DFT results

compound; space group; case; functional; remark; result; measured
B-tantala; -; under 6 GPa pressure; r²SCAN; -; "longest distance from Ta to its first shell of neighbours 2.136 Å; change in volume -4.240 %"; -
In8P3As5; P3m1, no. 156; Hg substituting for In (site 3 of 8), 1/24 substitution; SevenNet-0 (machine-learned potential); -; substitution energy 0.62 eV; -
monoclinic silver carbonate; -; under 12 GPa pressure; r²SCAN; without LO-TO splitting; highest zone-center phonon frequency 1585 cm-1; -
Zr2Ni3Ga5 intermetallic; Cmc21, no. 36; (132) surface plane, NSP calculation; r²SCAN; -; surface energy 1.59 J/m2; -
V6CoPt intermetallic; Pm-3, no. 200; -; r²SCAN; -; "interband ε2 (3 eV) 18; interband ε2 (5 eV) 8.5"; -
Y3CoNi intermetallic; C2/m, no. 12; -; r²SCAN; -; formation energy -0.16 eV/atom; -
AgNO3 (silver nitrate); R3c, no. 161; Co substituting for Ag, reservoirs: phases into which the host would decompose; r2SCAN with HSE06 band edges; further charges may be stable; formation energy with Fermi level in mid gap 2.47 eV; -
CaSnIrO6 (calcium tin iridium oxide); P-31c, no. 163; -; r²SCAN; -; "elastic constant (C11) 236 GPa; elastic constant (C12) 119 GPa; elastic constant (C13) 65.6 GPa; elastic constant (C33) 100 GPa; elastic constant (C44) 47.9 GPa; elastic constant (C15) 9.9 GPa"; -
CuMn2F9 (copper manganese fluoride); P-3m1, no. 164; -; r2SCAN+U; -; "shear modulus 46.1 GPa; Young's modulus 121 GPa; Poisson ratio 0.32; density 3.50 g/cm³; hydrostatic bulk modulus 110 GPa; universal anisotropy index 2.2"; -
KRh4Ga5 intermetallic; P4/nmm, no. 129; -; r2SCAN+rVV10; -; "density 6.93 g/cm³; energy above competing phases 99 meV/atom; cohesive energy 4.47 eV/atom; states at Fermi level 0.36 per eV per atom"; -
Ta2AuZn intermetallic; Cmm2, no. 35; -; r²SCAN; -; "field gradient Vzz (Zn) -3.10 ×10²¹ V/m²; field gradient's asymmetry (Zn) 0.45; quadrupole coupling size (Zn) 9.14 MHz; highest NQR line (Zn) 2.65 MHz"; -
beta-barium orthotitanate; -; Ba self-interstitial; r2SCAN with HSE06 band edges; further charges may be stable; "zero phonon line (hole capture at charge +1) 4.20 eV; relaxation energy (hole capture at charge +1) 1.03 eV; mean phonon energy (hole capture at charge +1) 63 meV; lower bound on the Huang Rhys factor (hole capture at charge +1) 16.4; classical barrier to nonradiative capture (hole capture at charge +1) 2.45 eV; emission peak if radiative (hole capture at charge +1) 3.17 eV"; -
Cs2KScF6 (cesium potassium scandium fluoride); Fm-3m, no. 225; -; r²SCAN; -; "nearest neighbours (Sc–F) 2.02 Å; nearest neighbours (K–F) 2.57 Å; nearest neighbours (Cs–F) 3.26 Å"; -
NdCo2Al; Pmma; -; r²SCAN; -; volume 18.0 Å³/atom; -
Cr5Te6; P-31m; -; r²SCAN; -; bulk modulus 58 GPa; -
AsTeS3; P21/c, no. 14; -; HSE; -; "calculated least direct gap 0.44 eV; calculated band gap with spin-orbit coupling 0.45 eV; calculated least direct gap with spin-orbit coupling 0.45 eV"; -
scheelite-type ErCrO4; -; -; r2SCAN+U shifted to the HSE06 gap; 4f levels left out; "calculated onset above band gap 0.46 eV; onset of direct absorption at 10 per μm 2.67 eV; direct absorption at 589 nm 0.00 per μm; efficiency of an ideal solar cell 0.5 μm thick by direct absorption 5.8 %"; -
MoVSe4 (molybdenum vanadium selenide); P-6m2, no. 187; -; r2SCAN+rVV10; -; lowest optical phonon at the zone centre (negative if imaginary) 24.30 cm⁻¹; -
rock-salt TiN; Fm-3m; +1.5% biaxial strain in the (001) plane, other dimensions held; r²SCAN; -; "resistivity from phonons at 300 K (in the basal plane) 21.50 μΩ cm; resistivity from phonons at 300 K (along c) 17.55 μΩ cm; electron-phonon coupling constant λ 0.848; electrons' mean free path at 300 K 3.196 nm"; "unstrained TiN (face-centred cubic, Fm-3m): resistivity 21.7 μΩ cm; unstrained TiN (rock-salt, Fm-3m): resistivity 25 μΩ cm"
V3WTi2C6 (vanadium tungsten titanium carbide); P-3m1, no. 164; -; MS1; -; density of states within about 0.4 eV of the Fermi level 0.423 states/eV per atom; -
NaTlO2; R-3m; -; r²SCAN; -; "hole mass (in the ab plane) 2.1 m_e; hole mass (along c) 8.3 m_e"; -
LiSrFeF6 (lithium strontium iron fluoride); P21/c, no. 14; -; r2SCAN+U; -; "mean on site force constant (Li) 54 N/m; mean on site force constant (Sr) 121 N/m; mean on site force constant (Fe) 358 N/m; mean on site force constant (F) 109 N/m"; -
Pt7Ni5; Pmm2; +2% biaxial strain in the (010) plane, other dimensions held; HSE12; -; calculated band gap 0.00 eV; -
Y2PdSi; Amm2; -; HISS; -; volume 22.6 Å³/atom; -